Computed values

## NaTl-type LiZn (Fd-3m)
PET-MAD-S 1.6 (machine-learned potential) results
cell volume V (Z = 8): 227.9 Å³